Q: What does DFT (PBEsol) give for CdCuO<sub>2</sub> [P-4m2, no. 115]?
A: The volume of the unit cell is 46.94 Å³ and the number of formula units Z is 1.

Q: What does DFT (r2SCAN) give for AgLa<sub>2</sub> [I4/mmm, no. 139]?
A: The unit cell volume is 189.3 Å³, the number of atoms in the cell is 6 and the volume per atom is 31.55 Å³.